[r2SCAN] Li2MgSbH in R3m, No. 160: ΔEf = -0.47 eV atom⁻¹
[r²SCAN+rVV10] ordered PbTe0.75S0.25 in Pm-3m, No. 221: ΔEf = -0.47 eV atom⁻¹
[r2SCAN] LuMnFe2Be2 in Cmmm: ΔEf = -0.05 eV atom⁻¹
[PBEsol] TaRu2Al in P4/mmm: ΔEf = -0.66 eV atom⁻¹